DFT results

* monoclinic GaPd2Te (P2_1/c, No. 14): r2SCAN+rVV10 magnetic moment 0.00 μB/formula unit
* tetragonal Be2Pd2Th (I4/mmm, No. 139): GGA-PBEsol total magnetic moment 0.00 μB/formula unit
* Sc3CuGe3 (C2/m): r2SCAN+rVV10 magnetic moment per formula unit 0.00 μB
* tetragonal strontium peroxide (I4/mmm, No. 139): r2SCAN+rVV10 magnetic moment 0.00 μB/formula unit
* rutile vanadium dioxide (P4_2/mnm, No. 136): GGA-PBEsol total spin moment 0.99 μB per formula unit
* trigonal Ga2Mg2Te5 (P-3m1, No. 164): r2SCAN+rVV10 total magnetic moment per formula unit 0.00 μB
* Gd4Te7 (P2): r²SCAN magnetic moment 0.00 μB/formula unit
* monoclinic Bi2Sr6Se3 (C2/m, No. 12): r²SCAN net moment per formula unit 0.00 μB
* Ba2AuZn3 (Cm): r²SCAN net magnetic moment 0.00 μB per formula unit
* triclinic Mn2CsP6O18 (P-1, No. 2): r2SCAN+U net magnetic moment 0.00 μB per formula unit
* monoclinic LuAl7C32N16H32Br24 (C2, No. 5): r2SCAN+D4 magnetic moment 0.00 μB per formula unit
* Pr5As2O10Cl (C2/m): r²SCAN (remark: 4f moments left out) total magnetic moment 0.00 μB/formula unit
* trigonal Pt2VS5Se (P3m1, No. 156): HSE06+SOC (remark: another spin order may be lower) total magnetic moment 1.01 μB/formula unit
* monoclinic Al8CuLi7Rb16H48 (C2/m, No. 12): r2SCANh magnetic moment 0.00 μB/formula unit
* cubic FeBe5 (F-43m, No. 216): DFT-LDA (remark: other calculations of this phase find no net moment) net magnetic moment 1.17 μB per formula unit
* Tl2ZrBr6 (P4/mnc): r2SCAN+rVV10 total magnetic moment 0.00 μB/formula unit